alpha-V2O5 [Pmmn], +0.75% shear strain between [010] and [100] / HSE06+BSE / electron–hole binding energy of the lowest direct excitonic state 1.207 eV / optical gap (lowest bright exciton) 2.986 eV
powellite (calcium molybdate), under uniaxial strain of +2% in the [001] direction, other dimensions fixed / HSE06+BSE / electron–hole binding energy of the lowest direct excitonic state 1.434 eV / optical gap (lowest bright exciton) 3.819 eV / n_BSE(589 nm) 2.092 [measured: unstrained CaMoO4 (I41/a): refractive index = 1.97]